With r²SCAN, we obtain for HfNiPdAl [P-3m1] an elastic constant (C11) of 259 GPa, an elastic constant (C12) of 131 GPa, an elastic constant (C13) of 116 GPa, an elastic constant (C33) of 253 GPa, an elastic constant (C44) of 60.1 GPa and an elastic constant (C14) of -13.5 GPa.

With r²SCAN, we obtain for cubic ordered Hf0.25Zr0.75CoPtIn [P-43m, cubic] a net moment of 0.49 μB per atom.

With GGA-PBEsol, we obtain for tetragonal CdIn2SiN4 [I-42m, tetragonal] (pressurized to 10 GPa) a volume of 12.8 Å³ per atom.

With r²SCAN+rVV10, we obtain for orthorhombic CoSbSe3 [Pnma, orthorhombic] a shear modulus of 31.3 GPa, a Young's modulus of 77.8 GPa, a Poisson ratio of 0.24, a density of 6.51 g/cm³, a hydrostatic bulk modulus of 47.8 GPa and a universal anisotropy index of 0.98.

With r²SCAN+U, we obtain for tetragonal SrAgCoF6 [P4_2nm, tetragonal] a volume of 15.5 Å³ per atom.

With r²SCAN, we obtain for rhombohedral La2Th5O13 [R3m, rhombohedral] a volume of 15.6 Å³ per atom.

With r²SCAN, we obtain for FrOH·H2O [Amm2] an energy above hull of 0.0 meV/atom, a density of 5.31 g/cm³ and a formation energy with spin-orbit coupling of -1.269 eV/atom.

Calculations on trigonal ordered Cd0.25Mg0.5Zn0.25S [P3m1, trigonal] with HSE06 yield a mean electron mass of 0.24 electron masses.

With GGA-PBEsol, we obtain for monoclinic Co2Cu3Ni3 [Pm, monoclinic] an energy of formation of 0.07 eV per atom.

Calculations on triclinic Fe2GeO5 [P-1, triclinic] with HSE06 yield a theoretical band gap of 2.96 eV.

Calculations on monoclinic Ti5MnIr6 [P2/m, monoclinic] with r²SCAN yield a field gradient Vzz (Mn) of -0.84 ×10²¹ V/m², a quadrupole coupling size (Mn) of 6.74 MHz and a highest NQR line (Mn) of 2.02 MHz.

With r²SCAN, we obtain for tetragonal HoNi10Si2 [P4/nmm, tetragonal] a width of hyperbolic range of 0.00 eV and a mean interband ε2 from 800 to 2500 nm of 50.

Calculations on triclinic C13H19N3S2 [P-1, triclinic] with r²SCAN+rVV10 yield a mean Bader basin volume (C) of 9.9 Å³, a mean Bader basin volume (H) of 6.5 Å³, a mean Bader basin volume (N) of 12.7 Å³ and a mean Bader basin volume (S) of 28.6 Å³.

With r²SCAN, we obtain for ScHf4Ti [C2] a states at Fermi level with spin-orbit coupling of 0.64 per eV per atom and a cohesive energy with spin-orbit coupling of 5.44 eV/atom.

With r²SCAN + spin-orbit coupling, we obtain for electrons in Ba2GeP2 [P21/c] (remark: The undoped crystal's own electrons and holes change the coefficient by 10 μV/K or more up to 10¹⁸ per cm³ at 600 K and up to 10¹⁹ at 900 K, and the second set's often at heavier doping and lower temperature too. Those values hang on the gap, and on giving electrons and holes the same relaxation time. r2SCAN usually makes a gap too narrow. HSE06 gives these bands a gap of 0.94 eV) a Seebeck coefficient at 600 K (doping 1e+18 per cm³) of -591 μV/K, a Seebeck coefficient at 600 K (doping 1e+19 per cm³) of -414 μV/K, a Seebeck coefficient at 600 K (doping 1e+20 per cm³) of -223 μV/K and a Seebeck coefficient at 600 K (doping 1e+21 per cm³) of -62 μV/K.

Calculations on orthorhombic LaAu [Cmcm, orthorhombic] (lattice parameters set to LaNi values) with HSE06 yield a density of states within about 0.2 eV of the Fermi level of 0.488 states/eV per atom and a mean Fermi velocity of 5.811 10⁵ m/s.

With r²SCAN, we obtain for tetragonal BaRuIrSi2 [I-4m2, tetragonal] a theoretical band gap with spin-orbit coupling of 0.00 eV.

Calculations on orthorhombic SrCuScTeSe2 [Cmcm, orthorhombic] with r²SCAN+rVV10 yield a mean Bader charge (Sr) of 1.50 e, a mean Bader charge (Cu) of 0.20 e, a mean Bader charge (Sc) of 1.77 e, a mean Bader charge (Te) of -1.04 e and a mean Bader charge (Se) of -1.21 e.

Calculations on tetragonal Y2NbPd9 [P4/mmm, tetragonal] with r²SCAN yield a states at the Fermi level per eV per atom of its element (Y 4d) of 0.12, a states at the Fermi level per eV per atom of its element (Nb 4d) of 0.43 and a states at the Fermi level per eV per atom of its element (Pd 4d) of 0.035.

With r²SCAN + spin-orbit coupling, we obtain for CB electrons in orthorhombic CsAlCl4 [Pnma, orthorhombic] a Seebeck coefficient at 600 K (doping 1e+18 per cm³) of -477 μV/K, a Seebeck coefficient at 600 K (doping 1e+19 per cm³) of -282 μV/K and a Seebeck coefficient at 600 K (doping 1e+20 per cm³) of -113 μV/K.

Calculations on SmSbO4 [P21/c] with r²SCAN yield a highest polar longitudinal frequency of 784 cm-1.

With r²SCAN with HSE06 band edges, we obtain for an Y3Ge5 contact to Si (111) an electron barrier of 0.16 eV and a hole barrier of 0.96 eV.

Calculations on tetragonal LaHfIr2 [P4/mmm, tetragonal] with HSE06 yield a bulk modulus of 152 GPa.

Calculations on a La contact to CdTe (001) with r²SCAN yield an interface energy of -2.86 J/m².

Calculations on the monoclinic Ba2GeO2S2(010) surface [P2_1/m, monoclinic] (9.2 Å thick film) with r²SCAN+D3(BJ) yield a surface ionization energy of 5.95 eV.

Calculations on cubic Mn2Hg2OF6 [Fd-3m, cubic] with PBE+U yield a volume of 14.6 Å³ per atom.

Calculations on tetragonal Ag3Al [I4/mmm, tetragonal] with r²SCAN yield a states at the Fermi level per eV per atom of its element (Ag 4d) of 0.051 and a states at the Fermi level per eV per atom of its element (Al 3p) of 0.54.

With r²SCAN, we obtain for TiNi4Ir [F-43m] a reflectance (450 nm) of 63 %, a reflectance (550 nm) of 62 %, a reflectance (633 nm) of 63 % and a reflectance (650 nm) of 62 %.

Calculations on CsAgPuS3 [Cmcm] with r²SCAN+rVV10 yield an energy above hull of 0.0 meV/atom, a cohesive energy of 4.26 eV/atom, a density of 5.95 g/cm³ and a formation energy with spin-orbit coupling of -1.449 eV/atom.

With r²SCAN, we obtain for M′-type SmTaO4 (T = 600 K) a lattice thermal conductivity of 3.8 W/(m K), an isotopically pure lattice thermal conductivity of 3.8 W/(m K), a lattice thermal conductivity in 100 nm grains of 3.0 W/(m K), a lattice thermal diffusivity of 1.3 mm²/s, an isochoric heat capacity of 2.98 MJ/(m³ K) and a heat capacity weighted anharmonic linewidth percent of frequency of 3.9.

With r²SCAN+U, we obtain for triclinic Ni3Mn2Nb(PO4)6 [P1, triclinic] an energy above hull of 117 meV/atom and a density of 3.63 g/cm³.

Calculations on rhombohedral Ni3In2S2 [R-3m, rhombohedral] with r²SCAN+rVV10 yield a plasma frequency along a of 3.64 eV, a plasma frequency along b of 3.64 eV, a plasma frequency along c of 2.44 eV and a highest plasma frequency of any direction of 3.64 eV.